| compound | symmetry | system | functional | result |
|---|---|---|---|---|
| SrCaZnSbAs | Cmc2$_1$, No. 36 | p-type conduction | HSE06+SOC | S at carrier concentration 1e+18 cm⁻³ and T = 300 K 318 μV K⁻¹; S at carrier concentration 1e+19 cm⁻³ and T = 300 K 153 μV K⁻¹; S at carrier concentration 1e+20 cm⁻³ and T = 300 K 67 μV K⁻¹ |
| CsCuH$_2$F$_8$ | C2/m, No. 12 | - | DFT-r2SCAN | electron effective mass along [010] 6.7 mₑ; effective mass of electrons along the crystallographic a axis 9.0 mₑ |
| KAcCu$_2$H$_6$ | C2/c, No. 15 | - | r2SCAN shifted to the HSE06 gap | refractive index at 589 nm for light polarized at 6° to a 2.23; n$_b$(589 nm) 2.26; refractive index at 589 nm for light polarized nearly perpendicular to the ab plane 2.31 |
| MgGeO3 | Pbca | Sb on Ge's site, site 8c at 0.04 0.73 0.65 | r2SCAN with HSE06 band edges | ZPL energy for hole capture by the 0 charge state 3.41 eV; reorganization energy for hole capture by the q = 0 defect 1.59 eV; mean phonon energy ħω for hole capture at q = 0 56 meV; lower limit on the Huang–Rhys factor for hole capture by a center of charge 0 28.4; classical activation energy for non-radiative capture of a hole by the defect with charge 0 0.52 eV; emission maximum assuming radiative hole capture by a center of charge 0 1.82 eV |